Computed values

At the r²SCAN level, Be₃(PO₄)₂·2H₂O [No. 15] shows a ΔE_hull of 0.0 meV/atom, a cohesive energy Ec of 5.15 eV per atom and a density of 2.43 g/cm^3. According to r²SCAN, RbScO₂ [No. 194] has a ΔE_hull of 0.0 meV/atom, a cohesive energy Ec of 5.55 eV per atom and a density of 4.61 g/cm^3. When NaLi2BP2O8 (P-1) is measured, the density is 2.684 g/cm³ (triclinic, single crystal, from X-ray cell). According to r²SCAN, NaLi₂BP₂O₈ [No. 2] has a ΔE_hull of 0.0 meV/atom, a cohesive energy Ec of 5.38 eV per atom and a density of 2.69 g/cm^3. According to r²SCAN+rVV10, Sr₂BiH [No. 129] has a ΔE_hull of 0.0 meV/atom, a cohesive energy Ec of 3.20 eV per atom, a density of 5.76 g/cm^3 and a ΔHf (incl. SOC) of -0.989 eV per atom. According to r²SCAN+rVV10, K2PbUSe4 [P2/m] has a ΔE_hull of 0.0 meV/atom, a cohesive energy Ec of 4.10 eV per atom, a density of 5.72 g/cm^3 and a ΔHf (incl. SOC) of -1.350 eV per atom. At the r²SCAN+rVV10 level, ordered Cd₀.₅Zn₀.₅Se [No. 8] shows a ΔE_hull of 10 meV/atom, a cohesive energy Ec of 2.87 eV per atom and a density of 5.53 g/cm^3. At the r²SCAN level, Sr2Cu(HSeO3)2(SeO3)2 [P-1] shows a ΔE_hull of 0.0 meV/atom, a cohesive energy Ec of 4.13 eV per atom and a density of 4.15 g/cm^3. According to r²SCAN, Y₃AsS₆ [No. 36] has a ΔE_hull of 62 meV/atom, a cohesive energy Ec of 5.08 eV per atom and a density of 3.71 g/cm^3.